* ThOS (P4/nmm): HSE conventional cell volume (Z = 2) 105.7 Å³, volume per atom 17.61 Å³
* Sn4PbHgSe6 (C2/m, No. 12): GGA-PBEsol conventional cell volume (Z = 2) 626.0 Å³